Simulation summary

compound; space group; theory; result
MgZn2Te3; I-4m2; PET-OMat-S (machine-learned potential); "cell volume V 374.3 Å³; number of atoms in the cell 12"
AgCuS; Cmcm; PET-MAD-S 1.6 (machine-learned potential); "unit cell volume 216.6 Å³; number of atoms in the cell 12"
LaSc2Ni; P4/mmm; r2SCAN meta-GGA; "unit cell volume (4 atoms) 91.31 Å³; volume per atom 22.83 Å³"
CaNi3; P63/mmc; r2SCAN+rVV10; "cell volume V 130.0 Å³; number of formula units Z 2; volume per atom 16.25 Å³"
norbergite-type Fe3BO6; -; r2SCAN+U; unit cell volume (40 atoms) 384.8 Å³
TaPd2Cu; P4/mmm; r2SCAN meta-GGA; unit-cell volume (4 atoms) 58.73 Å³
AlSbSiS; P3m1; MACE-MPA-0+D3(BJ) (machine-learned potential); unit cell volume (4 atoms) 99.48 Å³
Ca3InS4; I4/mmm; r2SCAN+rVV10; unit cell volume (16 atoms) 364.3 Å³
BaMgTe2; P4/mmm; WC; "cell volume V 142.7 Å³; number of atoms in the cell 4; volume per atom 35.69 Å³"
BiZn2VO6; P-1; r2SCAN meta-GGA; "unit cell volume 260.2 Å³; number of formula units Z 2"
CaMnFeF6; P42nm; r2SCAN+U; "cell volume (Z = 2) 246.6 Å³; volume per atom 13.70 Å³"
CrFeCoGa; F-43m; MACE-MPA-0 (machine-learned potential); "cell volume V (Z = 4) 188.9 Å³; volume per atom 11.80 Å³"
WTaGeSi3; P4mm; SevenNet-l3i5 (machine-learned potential); "cell volume 87.19 Å³; number of atoms in the cell 6"
TiCd; P4/nmm; DFT (PBEsol); "volume of the unit cell 72.74 Å³; number of formula units Z 2"
CsAuAlF6; C2; r2SCAN+rVV10; unit cell volume (18 atoms) 332.4 Å³
ZrPdZn; P-62m; r2SCAN meta-GGA; volume of the unit cell (Z = 3) 155.1 Å³
Cs2OsO2F4; C2/m; SevenNet-l3i5 (machine-learned potential); "volume of the conventional unit cell 361.2 Å³; number of formula units Z 2"
MgZnO2; C2/m; DFT (PBEsol); "volume of the conventional unit cell (16 atoms) 152.7 Å³; volume per atom 9.546 Å³"
LuCuW2O8; P-1; r2SCAN meta-GGA; "unit cell volume 150.8 Å³; number of formula units Z 1"
Pt2InGa3; Pn-3m; N12; "conventional cell volume 221.7 Å³; number of formula units Z 2"
PbScO2F; P21/m; DFT (PBEsol); "unit-cell volume (10 atoms) 154.1 Å³; volume per atom 15.41 Å³"
Mg2Zn2S3Te; Pmmm; DFT (PBEsol); "cell volume 148.3 Å³; number of formula units Z 1"
BeB2C2; Pmmn; r2SCAN meta-GGA; "unit cell volume 155.6 Å³; number of atoms in the cell 20"
PbHg2Sc3Hf3N5; P3m1; r2SCAN meta-GGA; "volume of the conventional unit cell 212.0 Å³; number of formula units Z 1"
Be3HgO4; I-42m; DFT (PBE); "unit-cell volume 147.4 Å³; number of formula units Z 2"
HfZr2Ga2; P4/mbm; r2SCAN meta-GGA; "unit cell volume 197.1 Å³; number of atoms in the cell 10"
cubic CaTiO3; Pm-3m; PBEsol+U; unit cell volume (5 atoms) 58.05 Å³
wurtzite LaN; P63mc; r2SCAN meta-GGA; conventional cell volume (4 atoms) 87.66 Å³
Zr2AgNi; P4/mmm; DFT (PBEsol); "unit cell volume 69.50 Å³; number of atoms in the cell 4"
tricalcium divanadate; C2/m; vdW-DF-C09; "unit cell volume 328.3 Å³; number of formula units Z 2"
Au5Cd8; I-43m; r2SCAN meta-GGA; "volume of the conventional unit cell 1000 Å³; number of formula units Z 4"
Ag7Au2Sn3; P3m1; PET-OMat-S (machine-learned potential); "unit cell volume 240.1 Å³; number of formula units Z 1"